CaCu₂S₂ (P3̄m1) | a learned potential, Reuss's bound at 300 K, on a structure that the potential relaxed and DFT didn't | MLFF Reuss bound on the bulk modulus at T = 300 K: 74.8 GPa
TcSiP (Cmc2₁) | PET-OMAD, Reuss's bound at 300 K (on a structure that the potential relaxed and DFT didn't) | MLFF Reuss bound on the bulk modulus at T = 300 K: 187 GPa
MgPd₆PbB (P4/nmm) | a learned potential, Reuss's bound at 300 K, on a structure that the potential relaxed and DFT didn't | MLFF Reuss bound on the bulk modulus at T = 300 K: 150.3 GPa
V₃BN (Cmcm) | a learned potential, Reuss's bound at 300 K, on a structure that the potential relaxed and DFT didn't | MLFF Reuss bound on the bulk modulus at T = 300 K: 263.1 GPa